With r2SCAN, we obtain for FeTe (space group P6₃/mmc) a unit cell volume of 79.87 Å³, a number of formula units Z of 2 and a volume per atom of 19.97 Å³.

With GFN1-xTB (tight binding), we obtain for RuO2 (space group Pa-3) a unit cell volume of 116.6 Å³ and a number of atoms in the cell of 12.

With r2SCAN+D4, we obtain for (C₂N₂)(Cl₂) (space group Immm) a unit cell volume of 272.4 Å³ and a number of atoms in the cell of 12.

Calculations on Co3Pd (space group P-3m1) with EAM (force field) yield a unit cell volume of 195.9 Å³ and a number of atoms in the cell of 16.

With PET-OMAD-S (machine-learned potential), we obtain for L12 Pd₃Pt a unit cell volume (4 atoms) of 58.44 Å³.

With PET-OMat-S (machine-learned potential), we obtain for Pd₇AuIn₄ (space group P-6m2) a unit cell volume of 209.7 Å³ and a number of formula units Z of 1.

Calculations on Zr₂TiWN₄ (space group C2/m) with PBEsol yield a unit cell volume (Z = 2) of 169.6 Å³.

With PBEsol, we obtain for IrAsTe (space group Pmn21) a unit cell volume (6 atoms) of 122.1 Å³.

With LDA, we obtain for K₂YBiSe₂S₂ (space group P2/m) a unit cell volume of 210.7 Å³ and a number of atoms in the cell of 8.

With r2SCAN, we obtain for Na₅Li₆Mg₂ (space group P6/mmm) a unit cell volume (Z = 1) of 358.7 Å³.

Calculations on CsRbAgSb (space group Ama2) with vdW-DF3-opt2 yield a unit cell volume (16 atoms) of 619.9 Å³ and a volume per atom of 38.74 Å³.

Calculations on Y₂MgZrO (space group P4/mmm) with r2SCAN yield a unit cell volume (5 atoms) of 104.9 Å³.

Calculations on La₂Sn₂O₇ (space group P2₁/c) with r2SCAN yield a unit cell volume (44 atoms) of 665.7 Å³.

Calculations on Sn₂CdZnO₄ (space group Pm) with MACE-MPA-0 (machine-learned potential) yield a unit cell volume (8 atoms) of 130.8 Å³.

Calculations on LaW₂Al₄ (space group I4/mmm) with MACE-MPA-0 (machine-learned potential) yield a unit cell volume of 253.6 Å³ and a number of formula units Z of 2.

Calculations on HgTiO₂Cl₂ (space group Pmm2) with vdW-DF-cx yield a unit cell volume of 111.1 Å³ and a number of atoms in the cell of 6.

Calculations on Mo3NiB3 (space group Cmcm) with LDA yield a unit cell volume of 278.0 Å³ and a number of formula units Z of 4.

Calculations on Hf2MoRu (space group P4/mmm) with PBEsol yield a unit cell volume of 68.32 Å³ and a number of formula units Z of 1.

Calculations on Ga-I with PBEsol yield a unit cell volume of 155.2 Å³ and a number of atoms in the cell of 8.

With PBEsol, we obtain for Li₂InBiCl₆ (space group R-3) a unit cell volume (hexagonal axes) of 834.8 Å³, a number of formula units Z of 3 and a volume per atom of 27.83 Å³.

Calculations on orthorhombic Bi₂Se₃ with BEEF-vdW yield a unit cell volume (20 atoms) of 625.2 Å³.

Calculations on IrAlO₄ (space group I4₁md) with PBEsol yield a unit cell volume of 233.3 Å³, a number of formula units Z of 4 and a volume per atom of 9.722 Å³.

Calculations on NiF₃ (space group R-3) with vdW-DF2 yield a unit cell volume (hexagonal axes) of 272.5 Å³ and a number of formula units Z of 6.

Calculations on PdZnSb₂ (space group P-3m1) with AM05 yield a unit cell volume of 84.04 Å³ and a number of atoms in the cell of 4.